Calculated properties

Within DFT-r2SCAN, NbMoRhPt (Pmmm) is found to have a reflectance (λ = 450 nm) of 62 %, a reflectance (λ = 550 nm) of 65 %, a reflectance (λ = 633 nm) of 62 % and a reflectance (λ = 650 nm) of 61 %.